Simulation summary

formula  symmetry  system  theory  remark  result  measured
PtV₃O₉  C2/c  -  DFT (r2SCAN)  -  log moment slope with log volume 0.09; hydrostatic bulk modulus 40.7 GPa  -
hexagonal La₂O₃  -  C-for-O substitution (C_O)  DFT (r2SCAN)  the host may rearrange around C_O(+6); C_O(+6) may not be converged  metastable transition level above valence band (+6/+5) 2.46 eV  -
fluorite CaF₂  -  -  PBE0  -  Debye temperature 506 K  Debye temperature 474 K (representative value)
FrAs₄O₆At  P6/mmm  -  hybrid DFT (HSE06)  -  calculated least direct gap 3.74 eV; calculated band gap with spin-orbit coupling 2.91 eV; calculated least direct gap with spin-orbit coupling 3.41 eV  -
Zr₅PtGa₂  I4/mcm  -  DFT (r2SCAN)  -  volume 20.1 Å³ per atom  -
Cs₂SrPbBr₆  P4/mmm  -  r2SCAN+rVV10 shifted to the HSE06 gap  -  onset of direct absorption at 1 per μm 2.87 eV; calculated onset above band gap 0.01 eV; onset of direct absorption at 10 per μm 3.71 eV; direct absorption at 589 nm 0.00 per μm; efficiency of an ideal solar cell 0.5 μm thick by direct absorption 6.0 %  -
Ba₄Si₂Te₅Se₃(100) slab  P1  outermost layer half a plane of Se, subsurface Ba₂SiTe₂, from the bulk band edges  r2SCAN+rVV10  -  surface ionization energy 5.35 eV  -
Li₃CeU₂Se₆  C2/m  -  DFT (r2SCAN)  -  distance to the next valence band of its spin 0.01 eV  -
Li₄MnI₆F  F4̄3m  -  hybrid DFT (HSE06)  -  sizes of the largest moments within atomic spheres (Mn) 4.37 μB  -
Tl₂Hg₃S₄(201̄) slab  C2/c  outermost layer Tl, subsurface S, Hg, Tl, HgS₂ and S, from the bulk band edges  hybrid DFT (HSE06)  -  surface ionization energy 5.95 eV  -
Li₄RhGeO₆  C2  -  DFT (r2SCAN)  -  mean Bader charge (Li) 0.90 e; mean Bader charge (Rh) 1.56 e; mean Bader charge (Ge) 2.47 e; mean Bader charge (O) -1.27 e  -
wurtzite AlN  P63mc  Be on Al's site next to Zn on Al's site  DFT (r2SCAN)  -  binding energy (positive if they attract) (Be_Al(0) + Zn_Al(+1) → Be_Al–Zn_Al(+1)) 0.12 eV; binding energy (positive if they attract) (Be_Al(0) + Zn_Al(0) → Be_Al–Zn_Al(0)) 0.12 eV; binding energy (positive if they attract) (Be_Al(0) + Zn_Al(-1) → Be_Al–Zn_Al(-1)) 0.29 eV; binding energy (positive if they attract) (Be_Al(-1) + Zn_Al(-1) → Be_Al–Zn_Al(-2)) -0.52 eV  -
Cu₄CrS₄  I4̄2m  -  DFT (r2SCAN)  -  energy of formation -0.42 eV per atom  -
LiZrCu₄  F4̄3m  -  DFT (r2SCAN)  -  mean energy of a set of vacancies 1.31 eV  -
Mg₅Pd  P4/mmm  -  DFT (r2SCAN)  -  plasma frequency 6.44 eV; rms Fermi velocity 10.5 ×10⁵ m/s; resistivity times mean free path 13.4 ×10⁻¹⁶ Ω m²; lowest plasma frequency 6.19 eV; highest plasma frequency 6.92 eV; resistivity times mean free path along best axis 13.3 ×10⁻¹⁶ Ω m²  -
Sn₄(PO₄)₃  P6₃  -  DFT (r2SCAN)  -  other spins edge below the valence band top 0.09 eV; other spins edge above the conduction band bottom 3.10 eV  -
TbRh₄B₄  P4₂/nmc  -  DFT (r2SCAN)  -  field gradient Vzz (Rh) -3.03 ×10²¹ V/m²; field gradient's asymmetry (Rh) 0.55; field gradient Vzz (B) -0.42 ×10²¹ V/m²; field gradient's asymmetry (B) 0.50; quadrupole coupling size (B) 0.412 MHz; highest NQR line (B) 0.215 MHz  -
Co2TeO3  C2/c  at 600 K  r2SCAN+U  -  frequency below which heat is carried (50%) 43 cm-1; frequency below which heat is carried (90%) 142 cm-1  -
rhombohedral NiS  -  -  revPBE+D3  D3 may have made this false  energy of formation -0.48 eV per atom  formation enthalpy -82 kJ/mol (millerite, 298.15 K)
CuMgF6  P312  -  DFT (r2SCAN)  -  energy above hull 103 meV/atom; cohesive energy 3.53 eV/atom; density 3.85 g/cm³  -
HfZrCoAs  P2₁/m  -  DFT (r2SCAN)  -  mean Bader basin volume (Hf) 14.6 Å³; mean Bader basin volume (Zr) 14.7 Å³; mean Bader basin volume (Co) 18.1 Å³; mean Bader basin volume (As) 22.1 Å³  -
DyAl₃Cl₁₂  P3₁12  Zr-for-Dy substitution (Zr_Dy)  r2SCAN+rVV10 with HSE06 band edges  -  zero phonon line (electron capture at charge +1) 3.15 eV; relaxation energy (electron capture at charge +1) 0.59 eV; mean phonon energy (electron capture at charge +1) 40 meV; lower bound on the Huang Rhys factor (electron capture at charge +1) 14.9; classical barrier to nonradiative capture (electron capture at charge +1) 2.74 eV; emission peak if radiative (electron capture at charge +1) 2.55 eV  -
Cs₂PdI₆  I4/mmm  -  r2SCAN+rVV10  -  field gradient Vzz (Cs) 3.22 ×10²¹ V/m²; field gradient's asymmetry (Cs) 0.00; quadrupole coupling size (Cs) 0.267 MHz; highest NQR line (Cs) 0.057 MHz  -
Ca₂SnO₄(010) covered by GeSb₂Te₄(0001)  -  -  r2SCAN+rVV10 with HSE06 band edges  -  valence offset (film less substrate) 2.54 eV  -